Simulation summary

compound  symmetry  method  remark  magnetic moment [μB per formula unit]
CaLa4ON4  R3m  r2SCAN+rVV10  -  0.00
EuHCl  P4/nmm  r2SCAN meta-GGA  -  7.00
Al4As2S3  Pca21  r2SCAN+rVV10  -  0.00
intermetallic FePtPd14  Amm2  HSE06 hybrid DFT  -  9.75
diopside (CaMgSi2O6)  C2/c  HSEsol  -  0.00
BiGe3O8  Immm  r2SCAN meta-GGA  -  0.00
sodium strontium antimonide (NaSrSb)  P-62m  r2SCAN meta-GGA  -  0.00
NiPd3  Pm-3m  DFT (PBE)  -  1.33
titanium telluride (TiTe3)  P21/m  r2SCAN+rVV10  -  0.00
rubidium strontium niobium oxide (RbSr2Nb3O10)  P4/mbm  r2SCAN meta-GGA  -  0.00
intermetallic Y2Ir2Al  Immm  DFT (PBEsol)  -  0.00
CuAl3PN5  C2221  r2SCAN meta-GGA  -  0.00
Ta2RhAuCo2Cd2  P-4m2  r2SCAN meta-GGA  another spin order may be lower  1.71
potassium fluoride (KF3)  I4/mcm  HSE06 hybrid DFT  -  0.00
Sc3As2S  I4/mmm  r2SCAN meta-GGA  -  0.00
lanthanum palladium manganese germanide (LaPdMnGe2)  I-4m2  PBEsol+SOC  -  3.67
rubidium manganese titanium chloride (Rb2MnTiCl6)  C2/m  HSE06 hybrid DFT  -  0.00
CaMn2O4  Pbcm  r2SCAN+U  -  0.00
Lu3Ga5O12 garnet  -  HSE06 hybrid DFT  -  0.00
Bi12O17(CO3)  R3  HSE06 hybrid DFT  -  0.00
intermetallic LiCdBi  Pnma  r2SCAN+D4  -  0.00
CsGa2SnGe3Te2  Amm2  r2SCAN meta-GGA  -  0.00
potassium thallium uranium sulfide (KTl3U2S6)  C2/m  r2SCAN+rVV10  -  0.00
intermetallic Yb2Zn17  R-3m  r2SCAN meta-GGA  -  0.00
Fe4PdAl5  P4/mmm  rMS-RPBEl  other calculations of this phase find no net moment  1.68
cesium iron oxide (Cs3FeO3)  P-62m  r2SCAN meta-GGA  -  5.00
BaV2O6  Pbam  r2SCAN+rVV10  -  0.00
copper zirconium fluoride (CuZrF6)  C2/m  HSE06 hybrid DFT  doubtful; other calculations of this phase find no net moment  1.00
intermetallic Mg2Ag  I4/mmm  r2SCAN meta-GGA  -  0.00
intermetallic YbZn2  Imma  r2SCAN meta-GGA  -  0.00
manganese gallium germanide (Mn2Ga2Ge)  P-3m1  MVS  another spin order may be lower  5.01
HgAl2SiP4  I-42m  HSE06 hybrid DFT  -  0.00